Calculated properties

compound; method; theoretical second layer's gap [eV]
Sn₀.₀₉₃₇₅Si₀.₉₀₆₂₅–Ge₀.₄₀₆₂₅Si₀.₅₉₃₇₅ heterointerface, coherently strained to (001)-oriented Si₀.₂₅Ge₀.₇₅; HSE06 + spin-orbit coupling; 0.772